Calculated properties

crystal  symmetry  method  result
HfTaV2Re2  Imm2  r2SCAN meta-GGA  unit-cell volume 192.5 Å³; number of atoms in the cell 12; volume per atom 16.04 Å³
Cu1 Ge1 Th1  P63/mmc  r2SCAN meta-GGA  volume of the conventional unit cell 125.2 Å³; number of formula units Z 2; volume per atom 20.86 Å³
SnHfSi2O8  Imm2  r2SCAN meta-GGA  volume of the unit cell 241.7 Å³; number of formula units Z 2
ThP2  P4/nmm  r2SCAN+SOC  volume of the unit cell 132.4 Å³; number of formula units Z 2
As2 Rb2 Te1  P21  HSE06 hybrid DFT  unit-cell volume 376.8 Å³; number of formula units Z 2; volume per atom 37.68 Å³
rock-salt VN  Fm-3m  DFT (PBEsol)  volume of the conventional unit cell 67.70 Å³; number of formula units Z 4
Br2 Dy1 H1  P63/mmc  LDA+U  cell volume (8 atoms) 164.7 Å³
Ga2 La3 Sc1  Ibam  r2SCAN meta-GGA  volume of the conventional unit cell 694.8 Å³; number of atoms in the cell 24
Y2AsTe  R3m  SevenNet-0 (machine-learned potential)  cell volume (hexagonal axes) 328.6 Å³; number of formula units Z 3
K2SnO3  Pnma  HSE06 hybrid DFT  volume of the unit cell (24 atoms) 423.4 Å³; volume per atom 17.64 Å³
ordered MgS0.5Te0.5  P3m1  GAM  unit cell volume 114.9 Å³; number of atoms in the cell 4; volume per atom 28.73 Å³
Mg1 Se4 Te2 Zn5  Cm  DFT (PBEsol)  cell volume (Z = 2) 595.3 Å³; volume per atom 24.80 Å³